DFT results

monoclinic C₁₀H₂₁Br₂N₃ (No. 4) was studied in r2SCAN+rVV10, where its n-type DOS effective mass equals 4.9 m_0, its conduction-band effective DOS at 300 K equals 2.7e+20 cm⁻³, its energy separation between the two lowest conduction bands equals 0.00 eV, its hole effective mass equals 36 m_0, its hole DOS mass m_dh equals 19 m_0 and its N_v at 300 K equals 2e+21 cm⁻³.
rhombohedral AgGeP (No. 160) was studied in r2SCAN+rVV10, where its near-Fermi-level density of states (DOS, window half-width ≈ 0.2 eV) equals 0.287 states/eV per atom and its mean carrier speed at the Fermi energy equals 5.625 10⁵ m/s.